Computed values

Formula  Space group  Theory  Result
Pb3Si2GeCl18  R32  MACE-MPA-0+D3(BJ) (machine-learned potential)  unit cell volume (hexagonal axes) 2245 Å³; number of atoms in the cell 72
GeSi3  R-3  DFT (PBE)  unit cell volume (hexagonal axes) 456.1 Å³; number of formula units Z 6; volume per atom 19.00 Å³